Simulation summary

Compound	Space group	Method	r2SCAN electron-phonon coupling constant λ at a doping of 0.1 holes per atom	Logarithmic average frequency of the Eliashberg function α²F(ω) from r2SCAN with 0.1 doped holes per atom [meV]	T<sub>c</sub> (anisotropic, r2SCAN, 0.1 holes/atom) [K]	Superconducting T<sub>c</sub> at 0.1 holes/atom (r2SCAN) [K]
monoclinic As<sub>2</sub>Se<sub>2</sub>S	C2/m	DFT (r2SCAN)	0.69	9.5	3.8	3.4